| Crystal | Symmetry | Theory | Result |
|---|---|---|---|
| Ce3CdAlS7 | P6_3, no. 173 | r2SCAN meta-GGA | cerium site moment 0.99 μ_B |
| MnNi2Pt9 | P4/mmm, no. 123 | r2SCAN meta-GGA | manganese site moment 4.05 μ_B; nickel site moment 1.02 μ_B |
| MgRhTeO6 | P-31c, no. 163 | r2SCAN meta-GGA | rhodium site moment 0.45 μ_B; oxygen site moment 0.07 μ_B |
| LiPb2NiO6 | P1, no. 1 | r2SCAN+U | nickel site moment 0.97 μ_B |
| Ce3O4Te | P4/mmm, no. 123 | r2SCAN+U | oxygen site moment -0.03 μ_B; tellurium site moment -0.04 μ_B |
| BaPdSbO6 | P312, no. 149 | r2SCAN meta-GGA | palladium site moment 0.25 μ_B; oxygen site moment 0.11 μ_B |
| Ac2Pu2O7 | Fd-3m | r2SCAN+U | plutonium site moment 3.59 μ_B |
| MnCuAu | I4mm, no. 107 | r2SCAN meta-GGA | manganese site moment 3.98 μ_B; copper site moment 0.03 μ_B; gold site moment 0.06 μ_B |